Q: What does DFT (r2SCAN) give for La$_2$HfPt$_4$Si$_3$ (No. 115)?
A: The wavelength (dip in reflectance) is 530 nm and the reflectance (dip in reflectance) is 38 %.

Q: What does DFT (r2SCAN) give for SrNi2Sn (P63/mmc)?
A: The wavelength (dip in reflectance) is 620 nm and the reflectance (dip in reflectance) is 43 %.

Q: What does r2SCAN+rVV10 give for La$_3$BiN (No. 194)?
A: The wavelength (dip in reflectance) is 580 nm and the reflectance (dip in reflectance) is 30 %.

Task: estimate the DFT (r2SCAN) result for L21 Ni$_2$VAl.
Answer: wavelength (dip in reflectance) 700 nm and reflectance (dip in reflectance) 40 %

Q: What does DFT (r2SCAN) give for BaZn2In2 (I4/mmm)?
A: The wavelength (dip in reflectance) is 720 nm and the reflectance (dip in reflectance) is 50 %.

Task: estimate the DFT (r2SCAN) result for ScCoIrSi$_2$ (No. 119).
Answer: wavelength (dip in reflectance) 550 nm and reflectance (dip in reflectance) 40 %

Task: estimate the DFT (r2SCAN) result for SrIrIn$_2$ (No. 63).
Answer: wavelength (dip in reflectance) 400 nm and reflectance (dip in reflectance) 44 %

Task: estimate the DFT (r2SCAN) result for MgRuIn$_4$ (No. 140).
Answer: wavelength (dip in reflectance) 610 nm and reflectance (dip in reflectance) 49 %

Q: What does DFT (r2SCAN) give for Mg$_5$CuAg$_6$ (No. 71)?
A: The wavelength (dip in reflectance) is 570 nm and the reflectance (dip in reflectance) is 62 %.

Q: What does DFT (r2SCAN) give for BaSrAgAu (Amm2)?
A: The wavelength (dip in reflectance) is 480 nm and the reflectance (dip in reflectance) is 45 %.

Task: estimate the DFT (r2SCAN) result for Rh$_3$Sb$_2$As$_2$ (No. 14).
Answer: wavelength (dip in reflectance) 440 nm and reflectance (dip in reflectance) 47 %

Task: estimate the DFT (r2SCAN) result for Hf$_4$Ru$_7$Si$_6$ (No. 229).
Answer: wavelength (dip in reflectance) 410 nm and reflectance (dip in reflectance) 49 %

Q: What does DFT (r2SCAN) give for La2TiIr4Si3 (P-4m2)?
A: The wavelength (dip in reflectance) is 650 nm and the reflectance (dip in reflectance) is 43 %.

Q: What does DFT (r2SCAN) give for TiMn (No. 221)?
A: The wavelength (dip in reflectance) is 600 nm and the reflectance (dip in reflectance) is 44 %.

Q: What does DFT (r2SCAN) give for YScCu$_2$ (No. 38)?
A: The wavelength (dip in reflectance) is 420 nm and the reflectance (dip in reflectance) is 38 %.

Task: estimate the DFT (r2SCAN) result for Ti$_2$RuIn (No. 123).
Answer: wavelength (dip in reflectance) 400 nm and reflectance (dip in reflectance) 49 %